Calculated properties

r2SCAN predicts that Dy₂B₄O₉ (P1̄, No. 2) (remark: 4f levels left out) has a hydrostatic pressure coefficient of the energy gap of 22.9 meV/GPa, a calculated volume deformation potential of the band gap aV of -3.72 eV, a calculated rate of change of the minimum vertical gap with the natural logarithm of volume of -5.35 eV and a bulk modulus (K) of 162 GPa.